Simulation summary

When Zn2AuGaTe4 (I-42m) is calculated with r2SCAN+rVV10, the vibrational contribution to the entropy at 50 K is 68.0 J/(mol K), the vibrational contribution to the entropy at 100 K is 152.8 J/(mol K), the vibrational contribution to the entropy at 200 K is 271.2 J/(mol K), the vibrational contribution to the entropy at 298 K is 346.4 J/(mol K), the vibrational contribution to the entropy at 600 K is 483.2 J/(mol K) and the vibrational contribution to the entropy at 1000 K is 584.8 J/(mol K). We ran r2SCAN+U+rVV10 on vacancy-ordered double perovskite Cs2WCl6 (Fm-3m) and found that its vibrational contribution to the entropy at 50 K is 68.4 J/(mol K), its vibrational contribution to the entropy at 100 K is 157.5 J/(mol K), its vibrational contribution to the entropy at 200 K is 283.5 J/(mol K), its vibrational contribution to the entropy at 298 K is 366.3 J/(mol K), its vibrational contribution to the entropy at 600 K is 519.3 J/(mol K) and its vibrational contribution to the entropy at 1000 K is 632.7 J/(mol K). We ran DFT-r2SCAN on BaLaZrN3 (P21/m) and found that its vibrational contribution to the entropy at 50 K is 15.6 J/(mol K), its vibrational contribution to the entropy at 100 K is 49.8 J/(mol K), its vibrational contribution to the entropy at 200 K is 112.8 J/(mol K), its vibrational contribution to the entropy at 298 K is 160.2 J/(mol K), its vibrational contribution to the entropy at 600 K is 255.6 J/(mol K) and its vibrational contribution to the entropy at 1000 K is 330.0 J/(mol K). We ran DFT-r2SCAN on KTb2CuS4 (Cmcm) and found that its vibrational contribution to the entropy at 50 K is 29.6 J/(mol K), its vibrational contribution to the entropy at 100 K is 92.0 J/(mol K), its vibrational contribution to the entropy at 200 K is 196.0 J/(mol K), its vibrational contribution to the entropy at 298 K is 268.0 J/(mol K), its vibrational contribution to the entropy at 600 K is 401.6 J/(mol K) and its vibrational contribution to the entropy at 1000 K is 502.4 J/(mol K).